r2SCAN predicts that Cs2ReClF5 [I4mm] has a mean Cs Bader volume of 36.2 Å3, a mean Re Bader volume of 11.7 Å3, a mean Cl Bader volume of 29.4 Å3 and a mean F Bader volume of 16.7 Å3.
r2SCAN predicts that Sr2Pt2Cd [Immm] has a mean Sr Bader volume of 19.4 Å3, a mean Pt Bader volume of 30.4 Å3 and a mean Cd Bader volume of 24.9 Å3.
r2SCAN predicts that Au3Sb2 [P-3m1] has a mean Au Bader volume of 23.4 Å3 and a mean Sb Bader volume of 21.7 Å3.
r2SCAN+rVV10 gives K3Ce2VS6 [C2/m] a mean K Bader volume of 20.7 Å3, a mean Ce Bader volume of 19.3 Å3, a mean V Bader volume of 12.0 Å3 and a mean S Bader volume of 31.5 Å3.